- Li2ZnGeS4 [No. 7]: r2SCAN (remark: signs depend on the cell's orientation) piezoelectric stress coefficient (e11) -0.23 C/m², piezoelectric stress coefficient (e12) 0.13 C/m², piezoelectric stress coefficient (e13) 0.18 C/m², piezoelectric stress coefficient (e15) -0.01 C/m², piezoelectric stress coefficient (e24) 0.01 C/m², piezoelectric stress coefficient (e26) 0.14 C/m²
- D03-ordered Fe3Al, -0.75% uniaxial strain along [110]: PBEsol+SOC net moment 1.4 μB per atom [experiment: unstrained Fe3Al (Fm-3m): saturation moment per atom = 1.3 μB]